Computed values

| Formula | Symmetry | Case | Method | Λ_median of heat-carrying phonons [nm] | Median v_g (heat carriers) [km s⁻¹] | Median relaxation time of heat-carrying phonons [ps] |
|---|---|---|---|---|---|---|
| AgMgZnF₆ | C2/c | evaluated at temperature T = 300 K | r2SCAN meta-GGA | 16 | 2.2 | 6.8 |
| Ca2CrSbO6 | P21/c | at 600 K | r2SCAN+U | 21 | 3.9 | 4.5 |
| Cs₃Mo₂Cl₉ | P6₃/mmc | evaluated at temperature T = 300 K | r2SCAN+U+rVV10 | 14 | 1.5 | 7.9 |
| Y₂SiO₄(CO₃) | P1̄ | evaluated at temperature T = 300 K | r2SCAN meta-GGA | 25 | 3.4 | 7.2 |